{"formula": "Na4(O2)3", "sg": "R3c", "xc": "DFT (r2SCAN)", "cell volume V (hexagonal axes, Z = 6) [Å³]": 706.8}
{"formula": "ScFePt2", "sg": "C2/m", "xc": "PET-OMat-S (machine-learned potential)", "volume of the unit cell (8 atoms) [Å³]": 123.4}
{"formula": "tantalum tungsten chromium carbide (Ta5WCrC5)", "sg": "I4mm, tetragonal", "xc": "DFT (r2SCAN)", "volume of the conventional unit cell [Å³]": 279.4, "number of formula units Z": 2, "volume per atom [Å³]": 11.64}
{"formula": "titanium gallium nitride (Ti6Ga2N)", "sg": "P-3m1, trigonal", "xc": "hybrid DFT (HSE06)", "cell volume [Å³]": 131.9, "number of atoms in the cell": 9}
{"formula": "intermetallic Pt2Ga3", "sg": "P-3m1, trigonal", "xc": "DFT-PBEsol", "unit-cell volume (Z = 1) [Å³]": 81.37}
{"formula": "Rb2Ge2Br3I3", "sg": "Cm, monoclinic", "xc": "PET-OMat-S (machine-learned potential)", "cell volume [Å³]": 871.7, "number of formula units Z": 2}
{"formula": "Ga2Al2As3Sb", "sg": "Fmm2", "xc": "DFT (LDA)", "cell volume V [Å³]": 758.3, "number of atoms in the cell": 32}
{"formula": "Ga2Te2Se", "sg": "Cc, monoclinic", "xc": "r2SCAN+rVV10", "conventional cell volume (Z = 4) [Å³]": 587.2, "volume per atom [Å³]": 29.36}
{"formula": "intermetallic Zr2Pt2GaBi", "sg": "I-42d, tetragonal", "xc": "hybrid DFT (HSE06)", "volume of the unit cell [Å³]": 507.5, "number of atoms in the cell": 24}
{"formula": "C16H14N4S2", "sg": "Pc, monoclinic", "xc": "r2SCAN+rVV10", "conventional cell volume [Å³]": 726.5, "number of atoms in the cell": 72}
{"formula": "Ta2Se5", "sg": "P2/m", "xc": "PET-MAD-S 1.6 (machine-learned potential)", "cell volume V (Z = 1) [Å³]": 198.6}
{"formula": "KInSe2", "sg": "C2/c", "xc": "DFT-PBEsol", "unit-cell volume [Å³]": 2015, "number of formula units Z": 16}
{"formula": "intermetallic Hf3CuZn2", "sg": "P4/mmm, tetragonal", "xc": "AM05", "cell volume (6 atoms) [Å³]": 101.6}
{"formula": "lutetium scandium sulfide (LuSc2S4)", "sg": "C2/m, monoclinic", "xc": "HSE12s", "conventional cell volume (Z = 2) [Å³]": 293.5}
{"formula": "Al8PtNiCo4Ru2", "sg": "I4/mmm, tetragonal", "xc": "DFT (r2SCAN)", "cell volume (Z = 2) [Å³]": 393.6, "volume per atom [Å³]": 12.30}
{"formula": "RhPd", "sg": "R-3m", "xc": "PET-OMat-S (machine-learned potential)", "unit-cell volume (hexagonal axes, Z = 6) [Å³]": 175.8}